compound & symmetry & functional & result \\
\hline
GdSO$_5$H & P2$_1$/c & r²SCAN & unit cell volume (Z = 4) 351.0 Å³ \\
Ba3Ca3AlBiO2 & P-4m2 & revPBE+D3(BJ) & unit cell volume 275.5 Å³; number of formula units Z 1 \\
NiCu$_3$ intermetallic & Cmmm & PET-OMat-S (machine-learned potential) & unit cell volume (Z = 2) 91.75 Å³ \\
MoWNi6Ga4 & I4/mmm & r²SCAN & unit cell volume 293.9 Å³; number of formula units Z 2; volume per atom 12.25 Å³ \\
TiSrTeO$_6$ & P312 & r²SCAN & unit cell volume (Z = 1) 125.3 Å³ \\
mercury cobalt palladium selenide Hg$_2$CoPd$_3$Se$_6$ & P$\bar{3}$m1 & r²SCAN & unit cell volume (Z = 1) 245.6 Å³ \\
zinc indium selenide Zn$_5$In$_2$Se$_8$ & I$\bar{4}$m2 & PET-OMAD-S+D3(BJ) (machine-learned potential) & unit cell volume 700.8 Å³; number of atoms in the cell 30 \\
Ta$_2$Co$_8$NiGa intermetallic & P3m1 & MACE-MPA-0 (machine-learned potential) & unit cell volume 147.3 Å³; number of formula units Z 1; volume per atom 12.28 Å³ \\
copper gallium bromide CuGaBr$_4$ & I$\bar{4}$ & GGA-PBE & unit cell volume 401.9 Å³; number of atoms in the cell 12 \\
sodium barium iron oxide NaBa$_2$Fe$_3$O$_7$ & P$\bar{4}$2$_1$m & r2SCAN+U & unit cell volume (26 atoms) 398.8 Å³ \\
YAl$_2$ (yttrium dialuminide) & Fd$\bar{3}$m & PET-OMAD-S (machine-learned potential) & unit cell volume 474.5 Å³; number of atoms in the cell 24 \\
InAgZn intermetallic & P$\bar{6}$m2 & AM05 & unit cell volume 56.12 Å³; number of atoms in the cell 3; volume per atom 18.71 Å³ \\